DFT results

La3Rh7Sn2 (R-3m) by DFT (r2SCAN) → shortest Rh–Rh bond length 2.65 Å, minimum Rh–Sn interatomic distance 2.65 Å, minimum La–Rh interatomic distance 3.17 Å, minimum La–Sn interatomic distance 3.27 Å
Hf5 N1 Sn3 (P63/mcm, no. 193) by DFT (r2SCAN) → minimum Hf–N interatomic distance 2.34 Å, shortest Hf–Hf bond length 2.85 Å, minimum Hf–Sn interatomic distance 2.91 Å
Ag2 Cu1 Rb1 Te2 (C2/m, no. 12) by r2SCAN+rVV10 → minimum Cu–Te interatomic distance 2.62 Å, minimum Ag–Te interatomic distance 2.76 Å, minimum Rb–Te interatomic distance 3.67 Å
Na8CmSi6O18 (R-3m, no. 166) by DFT (r2SCAN) → minimum Si–O interatomic distance 1.58 Å, shortest Cm–O bond length 2.22 Å, minimum Na–O interatomic distance 2.28 Å